Computed values

Al4NiMn in P1, #1 / r2SCAN / maximum atomic magnetic moment μ_max: 2.57 μ_B / volume magnetization μ0M: 0.00 T / Fermi-level spin polarization magnitude: 0.00 % / energy advantage of parallel spin alignment over the best alternative arrangement: -110.8 meV per magnetic atom
NaErS2 (10-14) (R-3m) deposited on SiGe (110) (F-43m) / r2SCAN+rVV10 / work of separation (WoS): 0.706 J m-2 / minimum distance across the interface d_min: 2.32 Å / interface dipole: -1.83 eV
Ga2GeO5 in Cmcm, #63, Ge vacancy defect / r2SCAN with HSE06 band edges / emission FWHM at 300 K for hole capture in charge state -2: 0.73 eV
Au3Zr2 in P4/nmm, #129 / r2SCAN / D(E) averaged from about 0.2 eV below to about 0.2 eV above EF: 0.424 states/eV per atom
InNiHo2 (111) surface in Cmcm, #63, slab: large / RPBE / adsorption energy of atomic hydrogen at the GGA-RPBE level: -0.66 eV
C14H8N2O8 in P-1, #2 / r2SCAN+rVV10 / formation energy: -0.51 eV/atom
Ga8P3As4Sb in Pm, Sn substituting for As (site 2 of 4), 1 in 8 / PBEsol / substitutional energy: 1.43 eV
Hf3N in P6322, #182 / r2SCAN / L*: 73 / a* value: 1 / CIELAB b* (+ yellow, − blue): -2 / C*ab: 2
RbErS2 in P63/mmc / PET-OMat-S (machine-learned potential) / softest optical mode frequency at q = 0 (negative if unstable): 34.95 cm-1
Cu2InCrO4 in P-3m1 / r2SCAN+U / incompressibility: 155 GPa
Ni14CoPt in Amm2, #38 / HSE06 / D(E) averaged from about 0.4 eV below to about 0.4 eV above EF: 0.277 states/eV per atom / spin polarization near EF: -18.11 % / largest single-site spin moment (m_max): 2.228 μ_B
MgGaAlTeSe3 in P1, at 300 K / r2SCAN+rVV10 / phonon thermal conductivity along the a axis: 5.7 W/m-K / phonon thermal conductivity along b: 5.9 W/m-K / lattice part of the thermal conductivity along c: 7.6 W/m-K
AlInCu2Se2S2 in C2, #5 / r2SCAN / energy above hull (E_hull): 45 meV per atom / atomization energy per atom: 3.81 eV/atom / D_calc: 4.78 g/cm³
PbNa5O4 in Pmmn, #59 / r2SCAN / cell volume per atom: 16.1 Å³ per atom
Th2N2S in P-3m1, #164, hole carriers / r2SCAN+SOC / largest ratio of power factor to scattering time at 300 K: 17 ×10¹⁰ W/(m K² s) / largest ratio of power factor to scattering time at 600 K: 34 ×10¹⁰ W/(m K² s) / largest ratio of power factor to scattering time at 900 K: 48 ×10¹⁰ W/(m K² s)
In3Pd2La3 in C2/m, #12 / r2SCAN / free-carrier plasma frequency: 2.34 eV / Fermi-surface rms average of vF: 3.08 ×10⁵ m/s / λ × ρ0: 30.2 ×10⁻¹⁶ Ω m² / lowest plasma frequency ωp: 1.99 eV / largest principal plasma frequency: 2.55 eV / ρλ product along the best axis: 26.5 ×10⁻¹⁶ Ω m²